Calculated properties

crystal; symmetry; method; EPC constant λ
LiZnAl6; #225; linear response in PBEsol; 0.48